First-principles data

## ordered TiSi0.5Ge1.5 (space group P3m1, trigonal)
LDA results
unit cell volume: 111.6 Å³
number of atoms in the cell: 6

## lutetium molybdate (space group C2/c, monoclinic)
r2SCAN results
unit cell volume: 877.2 Å³
number of atoms in the cell: 68

## WHfIr2O8 (space group Pmmm)
MACE-MPA-0 (machine-learned potential) results
conventional cell volume (Z = 1): 142.3 Å³
volume per atom: 11.86 Å³

## mercurous sulfate (space group P2/c, monoclinic)
vdW-DF2 results
cell volume (Z = 2): 253.1 Å³